compound & symmetry & system & method & remark & result \\
\hline
P-6m2 MoP(10-10) on F-43m BAs(110) & - & - & r2SCAN+rVV10 & this method failed a lab check: work of separation & work per unit area to separate the interface into two free surfaces 1.99 J m⁻² \\
lead zirconium titanium oxide Pb2ZrTiO6 & P4mm & neutral Zr monovacancy (V_Zr), Zr-rich regime & r2SCAN & ends as Pb on Zr's site beside a vacancy of Pb & formation energy 13.47 eV \\
Y-Zr-Mn-Al compound YZrMnAl3 & P63mc & - & r2SCAN & - & density ρ 4.65 g/cm³; E_hull (compound itself excluded from the hull) 36 meV per atom; cohesive energy per atom 4.46 eV per atom; DOS at the Fermi level 0.36 per eV per atom \\
nickel silicide NiSi2 & Fm-3m & - & PBEsol & without LO-TO splitting & highest phonon wavenumber at q = 0 (without LO–TO splitting) 330 cm-1 \\